Measurements on GeO2 (rutile, P42/mnm) find a band gap of 4.68 eV. beta-cristobalite-type germanium(IV) oxide in No. 122 was studied in evGW0@r²SCAN, where its calculated E_g (direct) equals 7.388 eV.